DFT results

At the r2SCAN level, hexagonal close-packed lead shows a N_6s(EF) of Pb in states/(eV·Pb atom) of 0.057 and a N_6p(EF) of Pb in states/(eV·Pb atom) of 0.45. According to LDA, Be1 Hg1 S4 Zn2 in R3m has a volume of 18.8 A^3/atom.